Computed values

BaMg$_2$P$_2$ (P$\bar{3}$m1)
functional: r2SCAN+rVV10
effective mass of electrons: 0.43 m₀